First-principles data

r2SCAN+U predicts that LiVO2F2 (P21/m) has a specific capacity for lithium removal in the first oxidation step of 105 mAh/g and a Li capacity of the first reduction step of 63 mAh/g.